First-principles data

r2SCAN+rVV10 gives the (101) La7GaBi2N2 surface in I4/mmm (half a plane of Ga termination above La) a work function of 2.88 eV.

DFT-r2SCAN predicts that the (100) neptunium dihydride surface in Fm-3m (2 H termination above Np) has a work function of 3.54 eV.

DFT-r2SCAN gives the (301) surface of Ga2Al7 in Immm a work function of 4.13 eV.

DFT-r2SCAN predicts that the (100) L12 lanthanum tristannide surface (half a plane of Sn termination above LaSn) has a work function of 4.38 eV.